Formula & Space group & Method & Result \\
\hline
amorphous Si18Ge14Se68 & - & a learned potential & mass density ρm 3.388 g cm⁻³; atomic density (N) 29.603 atoms/nm³; mean coordination number 2.636 \\
Zn₂MnSnO₆ & P1̄ & r²SCAN+U+rVV10 & D_calc 6.04 g cm⁻³; decomposition energy ΔEd (compound minus competing phases) 56 meV/atom \\
La₃RhSe₂ & Immm & r2SCAN & D_calc 6.62 g cm⁻³; decomposition energy ΔEd (compound minus competing phases) 39 meV/atom; cohesive energy 5.45 eV/atom; electronic DOS g(EF) 0.83 per eV per atom \\
SrV₄O₉ & P4/n & r²SCAN+U & D_calc 3.89 g cm⁻³; decomposition energy ΔEd (compound minus competing phases) 17 meV/atom \\